First-principles data

Q: What does r²SCAN+rVV10 give for P21/m HfTe3(001) on P63/mmc Nb4AlC3(0001)?
A: The work of separation is 2.18 J m⁻², the shortest film–substrate distance is 2.71 Å and the Φ(HfTe3) − Φ(Nb4AlC3) is 0.39 eV.

Task: estimate the r²SCAN+rVV10 result for CuScSnTe3 (P21/m).
Answer: per-atom electron population of the occupied Cu(3d) states 9.8, centroid of the occupied Cu 3d PDOS (E_VBM = 0) -2.50 eV, per-atom electron population of the occupied Sc(3d) states 1.7, centroid of the occupied Sc 3d PDOS (E_VBM = 0) -2.47 eV, per-atom electron population of the occupied Sn(5s) states 1.9 and centroid of the occupied Sn 5s PDOS (E_VBM = 0) -6.35 eV

Q: What does r²SCAN+rVV10 give for ErAgTe2 (P-421m) (300 K)?
A: The cubic anharmonic force as a percentage of the harmonic force at classical thermal displacements is 23, the percentage share of four-phonon interactions in the scattering of heat-conducting phonons is 12 and the coherence contribution to lattice thermal conductivity in percent is 12.

Q: What does r²SCAN+U give for Ruddlesden-Popper Sr3Co2O7?
A: The magnetic moment at the Co site is 2.49 μB.

Q: What does r²SCAN+rVV10 give for amorphous Si46S40Te14 (remark: a learned potential made the glass)?
A: The harmonic phonon specific heat at 500 K is 0.534 kJ/(kg K) and the harmonic phonon specific heat at 600 K is 0.545 kJ/(kg K).

Q: What does r²SCAN+rVV10 give for C13H10BrN5O8 (P1)?
A: The heat of formation is -0.18 eV atom⁻¹.

Task: estimate the SG4 result for AgRhS2 (P-3m1).
Answer: wavenumber of the lowest-lying optical phonon at the Brillouin zone centre (negative if imaginary) 38.12 cm^-1

Q: What does r²SCAN with HSE06 band edges give for a fluorine dopant on an oxygen site in witherite (BaCO3) (Pnma) (8d site (0.08, 0.04, 0.82), growth conditions most favorable to the defect)?
A: The charge-state +1 formation energy (E_F at the VB maximum) is -1.05 eV, the charge-state 0 formation energy (E_F at the VB maximum) is 2.32 eV and the charge-state -1 formation energy (E_F at the VB maximum) is 6.01 eV.

Task: estimate the r²SCAN result for a random mixed crystal of Al3RhC3 (R-3m) (remark: The cell didn't keep the structure that is given, since its atoms moved up to 1.4 Å from their sites, so its values are those of a distorted form).
Answer: avg. interatomic distance for bonded Al–C pairs 2.04 Å and avg. interatomic distance for bonded Rh–C pairs 2.17 Å

Q: What does r²SCAN+rVV10 give for Zr(HPO4)2·H2O (P21/c)?
A: The C46 is 7.6 GPa.

Q: What does r²SCAN+rVV10 give for face-centered cubic Ag (111) on a trigonal CaI2 (0001) substrate (remark: this method failed a lab check: work of separation)?
A: The work of separation is 0.326 J m⁻².

Task: estimate the r²SCAN+rVV10 result for Ag3Pt3Te8 (R-3m).
Answer: per-atom electron population of the occupied Ag(4d) states 9.8, E_F-referenced center of mass of the occupied Ag 4d partial DOS -4.87 eV, per-atom electron population of the occupied Pt(5d) states 8.8, E_F-referenced center of mass of the occupied Pt 5d partial DOS -4.31 eV, per-atom electron population of the occupied Te(5s) states 1.9 and E_F-referenced center of mass of the occupied Te 5s partial DOS -11.94 eV